Calculated properties

At the r²SCAN level, tetragonal Dy1 Ga5 Rh1 (P4/mmm) (remark: 4f moments left out) shows a total magnetic moment of 0.00 μB/formula unit.

According to r²SCAN, ScRh3B2 (P6/mmm) has a total magnetic moment of 0.00 μB/formula unit.

At the r²SCAN+rVV10 level, triclinic C$_{14}$H$_{20}$CoN$_8$O$_8$ (P-1) shows a total magnetic moment of 3.00 μB/formula unit.

At the r²SCAN+rVV10 level, rhombohedral F6 Mo1 Pb1 (R-3m) (remark: another spin order may be lower) shows a total magnetic moment of 2.0 μB/formula unit.

According to r²SCAN, RbAu2Zn3 (P6/mmm) has a total magnetic moment of 0.00 μB/formula unit.

According to r²SCAN+rVV10, spinel CdIn$_2$Se$_4$ has a total magnetic moment of 0.00 μB/formula unit.

At the HSEsol level, MgSn3O7 (Cc) shows a total magnetic moment of 0.00 μB/formula unit.

At the r²SCAN level, tetragonal Ag1 Ga1 Se4 Si1 (I-4) shows a total magnetic moment of 0.00 μB/formula unit.

According to r²SCAN0, Cs15NaCa16I16Br32 (Fmm2) has a total magnetic moment of 0.00 μB/formula unit.

According to LDA, L10 MnGa (remark: not the ground state) has a total magnetic moment of 0.00 μB/formula unit.

At the HSE06 level, MgAlB5C3 (Pm) shows a total magnetic moment of 0.00 μB/formula unit.

At the r²SCANh level, monoclinic As2 Ga1 Na1 Sr4 Te3 (P2$_1$/c) shows a total magnetic moment of 0.00 μB/formula unit.

At the r²SCAN+rVV10 level, LiTl2Br6 (P-1) shows a total magnetic moment of 0.00 μB/formula unit.

At the r²SCAN+D3(BJ)-ATM level, tetragonal N5 Nb4 V1 (I4/mmm) (remark: another spin order may be lower) shows a total magnetic moment of 1.67 μB/formula unit.

According to r²SCAN, orthorhombic Al1 Co1 Ge1 (Pnma) (remark: the magnetic order is undecided) has a total magnetic moment of 0.1 μB/formula unit.

According to HSE06, trigonal Ca1 Cr1 F6 In1 (P312) (remark: another spin order may be lower) has a total magnetic moment of 3.00 μB/formula unit.

According to r²SCAN+U, double perovskite Ba2MnMoO6 (Fm-3m) has a total magnetic moment of 0.00 μB/formula unit.

At the r²SCAN level, orthorhombic Cr1 Te2 (Pnnm) shows a total magnetic moment of 2.23 μB/formula unit.

At the PBEsol level, NiCo2Al3 (I4/mmm) shows a total magnetic moment of 0.43 μB/formula unit.

At the vdW-DF3-opt2 level, tetragonal B4 Ce1 (P4/mbm) shows a total magnetic moment of 0.00 μB/formula unit.

At the r²SCAN+rVV10 level, In7Ga5S18 (Cm) shows a total magnetic moment of 0.00 μB/formula unit.

At the PBEsol level, Mg3ZnV2O8 (R-3m) (remark: another spin order may be lower) shows a total magnetic moment of 2.00 μB/formula unit.

At the r²SCAN+U level, monoclinic O13 P3 V3 (P2$_1$/m) shows a total magnetic moment of 4.00 μB/formula unit.

According to r²SCAN, CsNaCaI3Br (Cmc21) has a total magnetic moment of 0.00 μB/formula unit.

According to vdW-DF3-opt2, NO3Cl (P21) has a total magnetic moment of 0.00 μB/formula unit.

According to r²SCAN, rhombohedral In1 N4 Nb1 W1 (R3) has a total magnetic moment of 0.00 μB/formula unit.

At the r²SCAN level, tetragonal Co1 Fe2 N1 Pd1 (P4/mmm) shows a total magnetic moment of 7.78 μB/formula unit.

According to r²SCAN, tetragonal Al1 Re1 (P4/nmm) has a total magnetic moment of 0.00 μB/formula unit.

At the vdW-DF2 level, orthorhombic Co2 Ni6 Pd3 Pt1 (Pmm2) (remark: another spin order may be lower) shows a total magnetic moment of 8.99 μB/formula unit.

According to r²SCAN, tetragonal C1 N1 Th2 (I4$_1$/amd) has a total magnetic moment of 0.00 μB/formula unit.

According to LDA, hexagonal Laves phase LuOs$_2$ has a total magnetic moment of 0.00 μB/formula unit.

According to HSE06, Mn4CuC2As (P-6m2) (remark: another spin order may be lower) has a total magnetic moment of 13.52 μB/formula unit.